Computed values

Crystal  Space group  Theory  Remark  Result
Li$_2$Rb$_2$SeTe  Imma  PBEsol  -  volume of the conventional unit cell (24 atoms) 688.0 Å³
HgCdPb3  I4mm  r2SCAN  -  cell volume V 279.8 Å³; number of atoms in the cell 10
CdMgSe$_2$  I$\bar{4}$2d  PET-OMAD-S+D3(BJ) (machine-learned potential)  -  volume of the conventional unit cell 419.9 Å³; number of formula units Z 4
Hf$_2$O$_8$VW  C2/m  PBE  -  volume of the conventional unit cell 289.1 Å³; number of formula units Z 2; volume per atom 12.05 Å³
γ-CuI  F-43m  PET-OMAD-S (machine-learned potential)  -  unit cell volume (8 atoms) 211.3 Å³
Cs$_2$NiPdRb$_2$Se$_4$  Pmm2  PET-OMat-S (machine-learned potential)  -  unit cell volume (10 atoms) 313.0 Å³
ThCo2Ni3  Cmmm  r2SCAN  -  conventional cell volume (Z = 2) 167.2 Å³
Ru$_3$Y$_5$  I4/mcm  r2SCAN  -  unit cell volume (Z = 4) 753.9 Å³
stannite copper cadmium tin selenide  -  RPBE  -  unit-cell volume 422.7 Å³; number of formula units Z 2
GeHf$_2$O$_8$Si  I$\bar{4}$m2  PBEsol  -  volume of the conventional unit cell 266.4 Å³; number of formula units Z 2
CaFeGeO$_6$Sr  P4/nmm  PBEsol  -  unit-cell volume (20 atoms) 215.2 Å³
CaCo2CO  Fmmm  PET-OMat-S (machine-learned potential)  doubtful: it relaxed to a cell whose proportions differ from the given one's by over 8%  unit-cell volume 569.0 Å³; number of formula units Z 8; volume per atom 14.23 Å³
MnNi$_3$Pd  Imm2  r2SCAN  -  unit cell volume 121.6 Å³; number of atoms in the cell 10
AuCa$_3$Ge$_2$In$_3$  P$\bar{6}$2m  PET-MAD-S 1.6 (machine-learned potential)  -  unit cell volume 211.4 Å³; number of formula units Z 1
Sr4PbTe5  I4/mmm  LDA  -  volume of the unit cell 690.6 Å³; number of formula units Z 2
Cu$_2$Mo  I4/mmm  PBEsol  -  cell volume V (6 atoms) 76.00 Å³
CoIrRuSi$_6$  Imm2  PBE  -  unit cell volume 257.3 Å³; number of formula units Z 2
BrCa$_2$Cl$_5$Rb$_2$  Cmmm  PET-MAD-S 1.6+D3(BJ) (machine-learned potential)  -  volume of the unit cell 626.8 Å³; number of formula units Z 2
Al$_2$In$_6$STe$_7$  Amm2  PBEsol  -  volume of the unit cell 947.9 Å³; number of formula units Z 2
P$_2$Rh$_2$Sr  I4/mmm  PBE  -  unit cell volume (Z = 2) 188.5 Å³; volume per atom 18.85 Å³
Cd3GeN  Pm-3m  PBEsol  -  volume of the conventional unit cell 93.38 Å³; number of formula units Z 1
Co$_3$LiO$_6$  C2/m  r2SCAN+U  -  cell volume V 197.4 Å³; number of formula units Z 2; volume per atom 9.870 Å³
AgF$_5$RbY  C2/c  r2SCAN  -  unit-cell volume (Z = 4) 601.6 Å³
copper(I) perrhenate  R3  r2SCAN  -  volume of the unit cell (hexagonal axes) 1142 Å³; number of formula units Z 9
NaPbI3  Pm-3m  PET-OMat-S (machine-learned potential)  -  unit-cell volume (5 atoms) 254.3 Å³
beta-tin Ge  I41/amd  PBE  -  unit cell volume 79.80 Å³; number of atoms in the cell 4
Cl$_6$CsLiPb  P312  r2SCAN+rVV10  -  unit cell volume (Z = 1) 290.4 Å³
GaMg$_3$N  Pm$\bar{3}$m  RPBE  -  volume of the unit cell 81.98 Å³; number of atoms in the cell 5
IrSn$_2$  Fm$\bar{3}$m  HSE06  -  unit cell volume (12 atoms) 255.1 Å³
CaCrO$_2$  P4/mmm  MACE-MPA-0 (machine-learned potential)  not the ground state  cell volume 52.85 Å³; number of atoms in the cell 4
Au$_4$In$_3$Sb  Pmm2  r2SCAN  -  cell volume V 172.8 Å³; number of formula units Z 1
calcium digermanide  P$\bar{3}$m1  PBE  -  unit-cell volume (3 atoms) 70.80 Å³